DFT results

Crystal & Symmetry & Method & Result \\
\hline
hexagonal Zr3NiRh2Zn3 & P-62m & DFT (r2SCAN) & volume of the conventional unit cell 146.9 Å³; number of formula units Z 1; volume per atom 16.32 Å³ \\
tetragonal RbMgTlF4 & I4mm & DFT (r2SCAN) & volume of the unit cell (Z = 2) 228.3 Å³ \\
Mg4Co2TiO8 & I4/mmm & r2SCAN+U & cell volume V 302.7 Å³; number of atoms in the cell 30; volume per atom 10.09 Å³ \\
orthorhombic HfSn2GeO8 & Cmmm & DFT-PBEsol & conventional cell volume (Z = 2) 277.0 Å³; volume per atom 11.54 Å³ \\